{"compound": "monoclinic Si(OH)F3", "space_group": "Pc", "method": "r2SCAN+rVV10", "formation energy [eV per atom]": -2.75}
{"compound": "cubic HfSc3N4", "space_group": "Pm-3m", "method": "PBEsol", "formation energy [eV per atom]": -2.14}
{"compound": "hexagonal AuAg2In", "space_group": "P-6m2", "method": "PBEsol", "formation energy [eV per atom]": 0.02}
{"compound": "orthorhombic Cs2NaFe3As4", "space_group": "Ibam", "method": "r2SCAN", "formation energy [eV per atom]": -0.11}
{"compound": "orthorhombic ScBC3", "space_group": "Pbam", "method": "PBE", "formation energy [eV per atom]": -0.29}
{"compound": "monoclinic Na2TeO4", "space_group": "P2/c", "method": "r2SCAN", "formation energy [eV per atom]": -1.49, "expt.": "Na2TeO4 (phase not stated): formation enthalpy -1309 kJ/mol"}
{"compound": "orthorhombic K2PdI3Cl", "space_group": "Amm2", "method": "r2SCAN+rVV10", "formation energy [eV per atom]": -1.20}
{"compound": "rhombohedral YBO3", "space_group": "R-3c", "method": "r2SCAN", "formation energy [eV per atom]": -3.35}